Computed values

* lithium indium oxide (LiInO₂) [P6₃/mmc, hexagonal]: GGA-PBE unit cell volume 111.2 Å³, number of atoms in the cell 8
* CaMoSe2Cl [I-4m2]: PET-OMat-S (machine-learned potential) unit cell volume 273.7 Å³, number of atoms in the cell 10, volume per atom 27.37 Å³
* Ge2Si3 [R3m]: GGA-PBEsol unit cell volume (hexagonal axes) 630.0 Å³, number of formula units Z 6
* Ge₃Li₁₈Si₅ [P3m1, trigonal]: GGA-PBE unit cell volume 399.2 Å³, number of atoms in the cell 26, volume per atom 15.35 Å³
* AuCs₂I₆Y [P4/mmm, tetragonal]: r²SCAN unit cell volume (10 atoms) 458.6 Å³
* Cu₄S₄Ti [I4̄2m, tetragonal]: r²SCAN unit cell volume 308.9 Å³, number of atoms in the cell 18
* B1 hafnium nitride: LDA unit cell volume 89.20 Å³, number of formula units Z 4
* MgHf2Zn6 [P6/mmm]: r²SCAN unit cell volume 148.6 Å³, number of formula units Z 1, volume per atom 16.51 Å³
* Au₂CaSe₄Si [I222, orthorhombic]: PBEsol+D3(BJ) unit cell volume 368.4 Å³, number of atoms in the cell 16
* As₂Cu₂Li₂Y [R3̄m, rhombohedral]: GGA-PBEsol unit cell volume (hexagonal axes, Z = 3) 321.9 Å³
* B₅GaN₄P₂ [Amm2, orthorhombic]: PBE+D3(BJ) unit cell volume (24 atoms) 287.9 Å³, volume per atom 12.00 Å³
* AsGa₂Sb [P3m1, trigonal]: PBE+D3(BJ) unit cell volume 103.8 Å³, number of formula units Z 1
* Cu3Pd5Sn3 [Cm]: GGA-PBEsol unit cell volume 336.1 Å³, number of formula units Z 2
* In5GaP5As [P3m1]: GGA-PBEsol unit cell volume 299.5 Å³, number of formula units Z 1
* C₇H₁₅NaO₇Te [P2₁, monoclinic]: r²SCAN+rVV10 unit cell volume (Z = 2) 566.7 Å³
* Yb2Ti2O7 [Fd-3m]: revPBE+D3 unit cell volume (88 atoms) 1016 Å³